Calculated properties

Compound & Symmetry & Case & Functional & Result \\
\hline
Pb2Zn2STe3 & Pm & - & DFT-LDA & lowest optical phonon at the zone centre (negative if imaginary) 32.94 cm⁻¹ \\
Hf3TiO8 & C2/m & -0.8% biaxial strain in the (001) plane & DFT (PBEsol) & lowest optical phonon at the zone centre (negative if imaginary) 68.92 cm⁻¹; mean electronic relative permittivity 5.473; long-wavelength refractive index (mean over directions) 2.339 \\